Formula  Symmetry  Method  Result
Sc3Hf4N8  C2/m, no. 12  r²SCAN  states at the Fermi level per eV per atom of its element (Sc 3d) 0.18; states at the Fermi level per eV per atom of its element (Hf 5d) 0.18; states at the Fermi level per eV per atom of its element (N 2p) 0.037
La5Ru3Ga2  I2_13, no. 199  r²SCAN  states at the Fermi level per eV per atom of its element (La 5d) 0.55; states at the Fermi level per eV per atom of its element (La 4f) 0.081; states at the Fermi level per eV per atom of its element (Ru 4d) 0.47; states at the Fermi level per eV per atom of its element (Ga 4s) 0.050; states at the Fermi level per eV per atom of its element (Ga 4p) 0.68
LaCu2InSi  P4/nmm, no. 129  r²SCAN  states at the Fermi level per eV per atom of its element (La 5d) 0.65; states at the Fermi level per eV per atom of its element (La 4f) 0.075; states at the Fermi level per eV per atom of its element (Cu 3d) 0.12; states at the Fermi level per eV per atom of its element (In 5s) 0.034; states at the Fermi level per eV per atom of its element (In 5p) 0.36; states at the Fermi level per eV per atom of its element (Si 3p) 0.35
Ca2Cu4GeSi  P-3m1, no. 164  r²SCAN  states at the Fermi level per eV per atom of its element (Ca 3d) 0.35; states at the Fermi level per eV per atom of its element (Cu 3d) 0.080; states at the Fermi level per eV per atom of its element (Ge 4s) 0.029; states at the Fermi level per eV per atom of its element (Ge 4p) 0.30; states at the Fermi level per eV per atom of its element (Si 3p) 0.32
Sc6CoSb2  P-62m, no. 189  r²SCAN  states at the Fermi level per eV per atom of its element (Sc 3d) 0.72; states at the Fermi level per eV per atom of its element (Co 3d) 0.26; states at the Fermi level per eV per atom of its element (Sb 5s) 0.008; states at the Fermi level per eV per atom of its element (Sb 5p) 0.065
Zr2Al4C5  R-3m, no. 166  r²SCAN  states at the Fermi level per eV per atom of its element (Zr 4d) 0.18; states at the Fermi level per eV per atom of its element (Al 3p) 0.016; states at the Fermi level per eV per atom of its element (C 2p) 0.28
Cu2ZnNiTe4  I-42m, no. 121  r2SCAN+rVV10  states at the Fermi level per eV per atom of its element (Cu 3d) 0.32; states at the Fermi level per eV per atom of its element (Zn 3d) 0.017; states at the Fermi level per eV per atom of its element (Ni 3d) 1.17; states at the Fermi level per eV per atom of its element (Te 5s) 0.017; states at the Fermi level per eV per atom of its element (Te 5p) 0.74
In3Al  R-3m  r²SCAN  states at the Fermi level per eV per atom of its element (In 5s) 0.14; states at the Fermi level per eV per atom of its element (In 5p) 0.29; states at the Fermi level per eV per atom of its element (Al 3p) 0.30
LaMgAgZn  F-43m  r²SCAN  states at the Fermi level per eV per atom of its element (La 5d) 0.93; states at the Fermi level per eV per atom of its element (La 4f) 0.098; states at the Fermi level per eV per atom of its element (Ag 4d) 0.042; states at the Fermi level per eV per atom of its element (Zn 3d) 0.007
HoIn  Pm-3m, no. 221  r²SCAN  states at the Fermi level per eV per atom of its element (Ho 5d) 0.63; states at the Fermi level per eV per atom of its element (In 5s) 0.054; states at the Fermi level per eV per atom of its element (In 5p) 0.18
ZnGaAl6  P4/mmm, no. 123  r²SCAN  states at the Fermi level per eV per atom of its element (Zn 3d) 0.017; states at the Fermi level per eV per atom of its element (Ga 4s) 0.093; states at the Fermi level per eV per atom of its element (Ga 4p) 0.23; states at the Fermi level per eV per atom of its element (Al 3p) 0.22
CoTeSe  P213  r²SCAN  states at the Fermi level per eV per atom of its element (Co 3d) 0.32; states at the Fermi level per eV per atom of its element (Te 5s) 0.010; states at the Fermi level per eV per atom of its element (Te 5p) 0.37; states at the Fermi level per eV per atom of its element (Se 4p) 0.18
Y2ZnGa9  P4/mmm, no. 123  r²SCAN  states at the Fermi level per eV per atom of its element (Y 4d) 0.39; states at the Fermi level per eV per atom of its element (Zn 3d) 0.012; states at the Fermi level per eV per atom of its element (Ga 4s) 0.082; states at the Fermi level per eV per atom of its element (Ga 4p) 0.21
Ba2SrCaAu  P4/mmm  r²SCAN  states at the Fermi level per eV per atom of its element (Ba 5d) 0.81; states at the Fermi level per eV per atom of its element (Sr 4d) 0.84; states at the Fermi level per eV per atom of its element (Ca 3d) 0.31; states at the Fermi level per eV per atom of its element (Au 5d) 0.028
ScTiAg4Al2  P4/mmm, no. 123  r²SCAN  states at the Fermi level per eV per atom of its element (Sc 3d) 0.52; states at the Fermi level per eV per atom of its element (Ti 3d) 0.96; states at the Fermi level per eV per atom of its element (Ag 4d) 0.043; states at the Fermi level per eV per atom of its element (Al 3p) 0.20
TaSi2  I4/mmm  r²SCAN  states at the Fermi level per eV per atom of its element (Ta 5d) 0.47; states at the Fermi level per eV per atom of its element (Si 3p) 0.12